Calculated properties

| Crystal | Space group | Case | Method | (001)[100] ideal shear strength [GPa] | Shear strain corresponding to the ideal shear strength [%] |
|---|---|---|---|---|---|
| Zr2InB2 | P-6m2 | plane: (0 0 1), along: 1 0 0 | r2SCAN | 5.9 | 10 |